[r2SCAN] CaZn2Al2 [I4/mmm, No. 139]: electrical resistivity along the a axis at 300 K = 7.9 μΩ-cm, ρ_c(300 K) = 10 μΩ-cm
[r2SCAN] Sr10Si10O [Immm]: electrical resistivity along the a axis at 300 K = 200 μΩ-cm, ρ_b(300 K) = 600 μΩ-cm, ρ_c(300 K) = 990 μΩ-cm
[r2SCAN] rhombohedral B13C2: electrical resistivity along the a axis at 300 K = 66 μΩ-cm, ρ_c(300 K) = 29 μΩ-cm
[PBEsol + SOC] ZrPtAl [P-62m, No. 189]: electrical resistivity along the a axis at 300 K = 190 μΩ-cm, ρ_c(300 K) = 46 μΩ-cm
[r2SCAN] CaZn2 [Imma]: electrical resistivity along the a axis at 300 K = 18 μΩ-cm, ρ_b(300 K) = 26 μΩ-cm, ρ_c(300 K) = 21 μΩ-cm
[r2SCAN] π-Mg3FeAl9Si5: electrical resistivity along the a axis at 300 K = 47 μΩ-cm, ρ_c(300 K) = 56 μΩ-cm
[r2SCAN] HfCu2P2 [P-3m1]: electrical resistivity along the a axis at 300 K = 29 μΩ-cm, ρ_c(300 K) = 19 μΩ-cm
[PBEsol + SOC] tungsten digermanide (WGe2) [Pnma, No. 62]: electrical resistivity along the a axis at 300 K = 65 μΩ-cm, ρ_b(300 K) = 36 μΩ-cm, ρ_c(300 K) = 48 μΩ-cm
[r2SCAN] BaNi2P4 [Immm]: electrical resistivity along the a axis at 300 K = 31 μΩ-cm, ρ_b(300 K) = 16 μΩ-cm, ρ_c(300 K) = 24 μΩ-cm
[r2SCAN] NiB [Cmcm]: electrical resistivity along the a axis at 300 K = 12 μΩ-cm, ρ_b(300 K) = 9.5 μΩ-cm, ρ_c(300 K) = 8.3 μΩ-cm [experiment: resistivity = 50 μΩ cm (298 K)]